Computed values

According to r²SCAN+rVV10, Tl₃Re₂OBr₁₀ [I4/mmm] has an E_f of -0.7 eV per atom.
According to DFT-r2SCAN, La₅CoGa [C2/c] has an E_f of -0.1 eV per atom.
According to r²SCAN+rVV10, Zn₃MnCr₈Te₁₆ [R3m] has an E_f of -0.5 eV per atom.
According to DFT-r2SCAN, BaPdCuGa₂ [P4/nmm] has an E_f of -0.5 eV per atom.
According to DFT-r2SCAN, LaHg2Cd [Fm-3m] has an E_f of -0.5 eV per atom.
At the DFT-r2SCAN level, YAu₂Zn₄ [Cmmm] shows an E_f of -0.4 eV per atom.
According to DFT-r2SCAN, KCuCoSe₃ [P2₁/m] has an E_f of -0.6 eV per atom.
At the DFT-PBEsol level, Ho2CN2O2 [P-3m1] shows an E_f of -2.1 eV per atom.